compound; symmetry; theory; result
Y2ScZn3; #164; r2SCAN meta-GGA; "average Bader volume of Y 17.0 Å^3; average Bader volume of Sc 13.4 Å^3; average Bader volume of Zn 26.8 Å^3"
YIr2; #194; r2SCAN meta-GGA; "average Bader volume of Y 13.9 Å^3; average Bader volume of Ir 19.8 Å^3"
Y5Bi4S; #87; r2SCAN+rVV10; "average Bader volume of Y 17.1 Å^3; average Bader volume of Bi 43.4 Å^3; average Bader volume of S 32.0 Å^3"
Ti6FeZn5; #71; r2SCAN meta-GGA; "average Bader volume of Ti 11.6 Å^3; average Bader volume of Fe 19.0 Å^3; average Bader volume of Zn 18.4 Å^3"
TaVCo; #38; r2SCAN meta-GGA; "average Bader volume of Ta 15.9 Å^3; average Bader volume of V 11.4 Å^3; average Bader volume of Co 13.8 Å^3"
Fe5Sn(PO4)6; #146; r2SCAN+U; "average Bader volume of Fe 8.4 Å^3; average Bader volume of Sn 9.4 Å^3; average Bader volume of P 2.8 Å^3; average Bader volume of O 15.2 Å^3"
ErWC2; #62; r2SCAN meta-GGA; "average Bader volume of Er 12.9 Å^3; average Bader volume of W 12.8 Å^3; average Bader volume of C 12.6 Å^3"
AgMnO3; #204; r2SCAN+U; "average Bader volume of Ag 13.2 Å^3; average Bader volume of Mn 7.1 Å^3; average Bader volume of O 10.5 Å^3"
Rb2Sb4S7; P-1; r2SCAN+rVV10; "average Bader volume of Rb 28.2 Å^3; average Bader volume of Sb 24.7 Å^3; average Bader volume of S 31.8 Å^3"
SrCoIn4; #63; r2SCAN meta-GGA; "average Bader volume of Sr 19.8 Å^3; average Bader volume of Co 17.4 Å^3; average Bader volume of In 26.7 Å^3"
TiNb14Cr; #65; r2SCAN meta-GGA; "average Bader volume of Ti 12.0 Å^3; average Bader volume of Nb 18.2 Å^3; average Bader volume of Cr 16.2 Å^3"
Ba2SbTe5; #107; r2SCAN+rVV10; "average Bader volume of Ba 29.5 Å^3; average Bader volume of Sb 29.8 Å^3; average Bader volume of Te 42.1 Å^3"